Computed values

Task: estimate the r2SCAN result for MgPbSn4Se6 in P2/m.
Answer: shortest Mg–X distance (X in the first shell) 2.794 Å and d_max from Mg to its first coordination shell 2.872 Å